Bi2 Ca1 Sr1 Zn1 (space group Cmc2_1, no. 36); r2SCAN+rVV10; C_V at 50 K: 65.0 J/(mol K); C_V at 100 K: 101.0 J/(mol K); C_V at 200 K: 118.0 J/(mol K); C_V at 298 K: 121.5 J/(mol K); C_V at 600 K: 124.0 J/(mol K); C_V at 1000 K: 124.5 J/(mol K)
Gd6IrO12 (space group R-3); DFT (r2SCAN); C_V at 50 K: 74 J/(mol K); C_V at 100 K: 177 J/(mol K); C_V at 200 K: 315 J/(mol K); C_V at 298 K: 384 J/(mol K); C_V at 600 K: 446 J/(mol K); C_V at 1000 K: 464 J/(mol K)
α-NaAlO2; DFT (r2SCAN); C_V at 50 K: 2.8 J/(mol K); C_V at 100 K: 18.0 J/(mol K); C_V at 200 K: 52.0 J/(mol K); C_V at 298 K: 71.2 J/(mol K); C_V at 600 K: 91.2 J/(mol K); C_V at 1000 K: 96.4 J/(mol K); vs experimental value: NaAlO2 (Pna21): heat capacity = 17.61 cal/(mol K) (298 K)
Cr1 Cs1 O7 V2 (space group P2/c, no. 13); r2SCAN+U; C_V at 50 K: 34 J/(mol K); C_V at 100 K: 84 J/(mol K); C_V at 200 K: 158 J/(mol K); C_V at 298 K: 201 J/(mol K); C_V at 600 K: 250 J/(mol K); C_V at 1000 K: 265 J/(mol K)
Br4 Ca1 Li2 (space group C2/m, no. 12); r2SCAN+rVV10; C_V at 50 K: 71.4 J/(mol K); C_V at 100 K: 115.5 J/(mol K); C_V at 200 K: 151.9 J/(mol K); C_V at 298 K: 163.1 J/(mol K); C_V at 600 K: 171.5 J/(mol K); C_V at 1000 K: 173.6 J/(mol K)
Ba2 I6 Sr1 (space group P-62m, no. 189); r2SCAN+rVV10; C_V at 50 K: 155.7 J/(mol K); C_V at 100 K: 202.5 J/(mol K); C_V at 200 K: 218.7 J/(mol K); C_V at 298 K: 222.3 J/(mol K); C_V at 600 K: 224.1 J/(mol K); C_V at 1000 K: 224.1 J/(mol K)
Ba2 Ca1 O6 Se1 (space group Fm-3m, no. 225); DFT (r2SCAN); C_V at 50 K: 37 J/(mol K); C_V at 100 K: 90 J/(mol K); C_V at 200 K: 161 J/(mol K); C_V at 298 K: 197 J/(mol K); C_V at 600 K: 234 J/(mol K); C_V at 1000 K: 243 J/(mol K)
Al1 Mo1 O9 P2 (space group P4/ncc, no. 130); r2SCAN+U; C_V at 50 K: 35 J/(mol K); C_V at 100 K: 83 J/(mol K); C_V at 200 K: 156 J/(mol K); C_V at 298 K: 204 J/(mol K); C_V at 600 K: 276 J/(mol K); C_V at 1000 K: 304 J/(mol K)